Calculated properties

## ScOF (space group Pmmn)
r2SCAN+rVV10 results
quadrupole coupling size (O): 0.510 MHz
highest NQR line (O): 0.137 MHz
field gradient Vzz (F): 1.71 ×10²¹ V/m²
field gradient's asymmetry (F): 0.96

## (001) Bi₃O₂S₃ surface (space group I4/mmm)
the study of adsorption in HSE06 (starting from r2SCAN+rVV10's structures) results
adsorption energy of CO by HSE06: -0.06 eV

## As₂Se₃ (space group P-1), Ge at the As position (GeAs), site 2i at 0.06 0.13 0.16
HSE06 results
remark: further charges may be stable
transition level above valence band (0/-1): 0.55 eV
transition level below conduction band (0/-1): 1.35 eV

## LuBiO₄ (space group C2/c)
HSE06 results
remark: doubtful: the cell may not be fully relaxed
hole mass (harmonic mean over directions): 3.511 m_e

## PrPmO₂(O₂) (space group Cm)
r2SCAN shifted to the HSE06 gap results
refractive index at 589 nm (at 42° from c): 1.95
refractive index at 589 nm (along b): 1.96
refractive index at 589 nm (at 35° from a): 2.06

## ZrPd2 (space group Fmmm)
GGA-PBEsol results
volume: 16.7 Å³ per atom

## Sr₂Cu₃AlGe₄ (space group P-4m2)
r²SCAN results
nearest neighbours (Cu–Ge): 2.49 Å
nearest neighbours (Al–Ge): 2.57 Å
nearest neighbours (Sr–Cu): 3.21 Å

## Hf₃Mo₃As₂P (space group P-62m)
r²SCAN results
nearest neighbours (Mo–P): 2.45 Å
nearest neighbours (Mo–As): 2.69 Å
nearest neighbours (Hf–As): 2.76 Å

## MgNi₂ (space group Fd-3m)
r2SCAN+rVV10 results
shear modulus: 74 GPa
Young's modulus: 188 GPa

## ScZnGe (space group Pnma)
r²SCAN results
plasma frequency: 3.12 eV
rms Fermi velocity: 3.21 ×10⁵ m/s
resistivity times mean free path: 17.8 ×10⁻¹⁶ Ω m²
lowest plasma frequency: 2.89 eV
highest plasma frequency: 3.36 eV
resistivity times mean free path along best axis: 15.5 ×10⁻¹⁶ Ω m²

## La₄N₂SeS₂ (space group C2/m)
r2SCAN+rVV10 results
energy above hull: 95 meV/atom
cohesive energy: 6.04 eV/atom
density: 5.40 g/cm³

## BiSc3Te2 (space group R-3m)
r2SCAN+rVV10 results
volume: 25.9 Å³ per atom